Crystal	Space group	Method	Result
Na₃Mg₂PBr₄	R-3m	r²SCAN+rVV10	unit cell volume (hexagonal axes, 30 atoms) 758.4 Å³; volume per atom 25.28 Å³
In₂CrVO₆	R3	r²SCAN+U	unit cell volume (hexagonal axes, 30 atoms) 335.1 Å³
Cd₃ZnS₃Te	P3m1	r2SCAN	unit cell volume 208.9 Å³; number of formula units Z 1
TiTaCoAl₃	Amm2	LDA	unit cell volume 169.9 Å³; number of atoms in the cell 12; volume per atom 14.15 Å³
SbTe₂Se₃	Pm	r2SCAN	unit cell volume 172.2 Å³; number of formula units Z 1; volume per atom 28.70 Å³
Fe₂IrPt₆	Fmmm	r2SCAN	unit cell volume (36 atoms) 526.3 Å³; volume per atom 14.62 Å³
NaGdSe2	R-3m	r²SCAN+rVV10	unit cell volume (hexagonal axes, 12 atoms) 307.7 Å³; volume per atom 25.64 Å³
AlC₃N₅	Pnma	r²SCAN+rVV10	unit cell volume (36 atoms) 342.7 Å³
RbMnVO4	P63	r²SCAN+U	unit cell volume (56 atoms) 990.6 Å³; volume per atom 17.69 Å³
Sr₂YPbN	P4/mmm	r²SCAN+rVV10	unit cell volume (Z = 1) 129.6 Å³
zinc-blende PbTe	F-43m	AM05	unit cell volume 380.4 Å³; number of formula units Z 4
KNa₂Te	R3m	r²SCAN+rVV10	unit cell volume (hexagonal axes, Z = 3) 459.0 Å³